- Li2CuO2 in Immm, no. 71, at a temperature of 300 K: r²SCAN a-axis κph within one 100 nm crystallite 26 W/(m·K), lattice thermal conductivity κL of an individual 100 nm crystallite along the b axis 10 W/(m·K), single-grain lattice thermal conductivity κl (c axis, 100 nm grain) 11 W/(m·K)